SeI2 (space group Fd-3m) | r²SCAN+rVV10 | electrons per atom (filled shells, Se 4p) 4.1 | band centre from the valence band top (filled shells, Se 4p) -3.00 eV | electrons per atom (filled shells, I 5p) 5.0 | band centre from the valence band top (filled shells, I 5p) -1.80 eV
Na<sub>5</sub>NbS<sub>4</sub>Cl<sub>2</sub> (space group Amm2, #38) | r²SCAN+rVV10 | electrons per atom (filled shells, Nb 4d) 3.8 | electrons per atom (filled shells, S 3p) 4.8 | band centre from the valence band top (filled shells, S 3p) -1.47 eV | electrons per atom (filled shells, Cl 3p) 5.8 | band centre from the valence band top (filled shells, Cl 3p) -2.28 eV
Pd<sub>6</sub>AuAl<sub>2</sub> (space group C2/m, #12) | r2SCAN | electrons per atom (filled shells, Pd 4d) 9.4 | band centre from the Fermi level (filled shells, Pd 4d) -2.91 eV | electrons per atom (filled shells, Au 5d) 9.7 | band centre from the Fermi level (filled shells, Au 5d) -4.71 eV | electrons per atom (filled shells, Al 3p) 2.0 | band centre from the Fermi level (filled shells, Al 3p) -3.99 eV
LaPt<sub>2</sub>Ga<sub>2</sub> (space group I4/mmm, #139) | r2SCAN | electrons per atom (filled shells, La 5d) 1.9 | band centre from the Fermi level (filled shells, La 5d) -2.73 eV | electrons per atom (filled shells, La 4f) 0.2 | band centre from the Fermi level (filled shells, La 4f) -1.93 eV | electrons per atom (filled shells, Pt 5d) 8.9 | band centre from the Fermi level (filled shells, Pt 5d) -3.59 eV
FePtO<sub>4</sub> (space group Cmmm, #65) | r²SCAN+U | electrons per atom (filled shells, Fe 3d) 5.6 | band centre from the Fermi level (filled shells, Fe 3d) -6.14 eV | electrons per atom (filled shells, Pt 5d) 7.4 | band centre from the Fermi level (filled shells, Pt 5d) -4.53 eV | electrons per atom (filled shells, O 2p) 4.9 | band centre from the Fermi level (filled shells, O 2p) -3.76 eV
hexagonal FeInO<sub>3</sub> | r²SCAN+U | electrons per atom (filled shells, O 2p) 5.0 | band centre from the valence band top (filled shells, O 2p) -2.81 eV
FrP3O8 (space group P-3) | r2SCAN | electrons per atom (filled shells, P 3p) 1.1 | band centre from the valence band top (filled shells, P 3p) -6.78 eV | electrons per atom (filled shells, O 2p) 5.0 | band centre from the valence band top (filled shells, O 2p) -3.03 eV
FeSbF<sub>4</sub> (space group C2/m, #12) | r²SCAN+U | electrons per atom (filled shells, Fe 3d) 6.1 | band centre from the valence band top (filled shells, Fe 3d) -4.42 eV | electrons per atom (filled shells, Sb 5s) 1.7 | band centre from the valence band top (filled shells, Sb 5s) -8.74 eV | electrons per atom (filled shells, Sb 5p) 1.8 | band centre from the valence band top (filled shells, Sb 5p) -4.59 eV
Mg<sub>4</sub>CoSn (space group Immm, #71) | r2SCAN | electrons per atom (filled shells, Co 3d) 8.1 | band centre from the Fermi level (filled shells, Co 3d) -1.89 eV | electrons per atom (filled shells, Sn 5s) 1.8 | band centre from the Fermi level (filled shells, Sn 5s) -7.55 eV | electrons per atom (filled shells, Sn 5p) 4.4 | band centre from the Fermi level (filled shells, Sn 5p) -2.59 eV
Zr<sub>3</sub>Zn<sub>4</sub>Sn<sub>2</sub> (space group C2/m, #12) | r2SCAN | electrons per atom (filled shells, Zr 4d) 3.5 | band centre from the Fermi level (filled shells, Zr 4d) -2.15 eV | electrons per atom (filled shells, Zn 3d) 9.9 | band centre from the Fermi level (filled shells, Zn 3d) -7.83 eV | electrons per atom (filled shells, Sn 5s) 1.4 | band centre from the Fermi level (filled shells, Sn 5s) -8.48 eV
La<sub>2</sub>CuGa<sub>4</sub>Al<sub>3</sub> (space group P-4m2, #115) | r2SCAN | electrons per atom (filled shells, Ga 4s) 1.0 | band centre from the Fermi level (filled shells, Ga 4s) -7.04 eV | electrons per atom (filled shells, Ga 4p) 2.3 | band centre from the Fermi level (filled shells, Ga 4p) -3.25 eV | electrons per atom (filled shells, Al 3p) 2.0 | band centre from the Fermi level (filled shells, Al 3p) -3.84 eV
Ag<sub>4</sub>Se (space group I4/m, #87) | r2SCAN | electrons per atom (filled shells, Ag 4d) 9.9 | band centre from the Fermi level (filled shells, Ag 4d) -4.71 eV | electrons per atom (filled shells, Se 4p) 4.8 | band centre from the Fermi level (filled shells, Se 4p) -3.78 eV